Computed values

crystal  symmetry  case  method  result
Zr2InSe4  P2/m, No. 10  -  MACE-MPA-0 (machine-learned potential)  E_form -1.16 eV atom⁻¹
Zr3Al2  P42/mnm, No. 136  -  DFT-r2SCAN  volume per atom 20.5 A^3/atom
SrWON2  P1  Sr vacancy, site 1a at 0.49 0.53 0.48  r2SCAN with HSE06 band edges  (+4/+2) defect level below the bottom of the conduction band 0.79 eV
Na4NiPd3O8  C2/m  -  r2SCAN+U  mean-field ordering temperature 6.5 K; Curie–Weiss temperature -8.1 K
Cs3CuBr5  Ibam, No. 72  -  r2SCAN+rVV10  effective electron mass in the c direction 17 m_e; electron effective mass along a 20 m_e
MnTe2S6  C2/m  at 300 K  r2SCAN+rVV10  a-axis lattice thermal conductivity of a single 100 nm grain 0.52 W/(m K); b-axis lattice thermal conductivity of a single 100 nm grain 6.0 W/(m K); c-axis κph within one 100 nm crystallite 0.98 W/(m K)
Co2Pt  Cmcm  -  DFT-r2SCAN  unscreened plasma frequency 5.35 eV; rms band velocity at the Fermi level 5.10 ×10⁵ m/s; ρ0λ product 11.3 ×10⁻¹⁶ Ω m²; lowest plasma frequency ωp 5.18 eV; largest principal plasma frequency 5.52 eV; resistivity–mean free path product along the best axis 10.2 ×10⁻¹⁶ Ω m²
Fe2Pt3Ni  C2/m, No. 12  -  DFT-r2SCAN  E_form -0.31 eV atom⁻¹